First-principles data

At the r²SCAN+rVV10 level, LaPt3S4 in Pm-3n shows a cell volume (Z = 2) of 301.6 Å³ and a volume per atom of 18.85 Å³.